Calculated properties

compound; symmetry; theory; result
palladium sulfide Pd3S2; No. 155; r2SCAN meta-GGA; "G 33.9 GPa; elastic modulus 92.6 GPa; lateral contraction ratio ν 0.36; volumetric mass density 7.41 g cm⁻³; bulk modulus of elasticity 113 GPa; universal anisotropic index 0.58"
Mo-Cr-Pt compound MoCrPt14; No. 123; r2SCAN meta-GGA; g(EF) 1.00 per eV per atom